- W₂TiMoS₈ (space group P3m1): PBEsol+DMFT electronic specific heat coefficient Cel/T 2.69 mJ/(mol K²)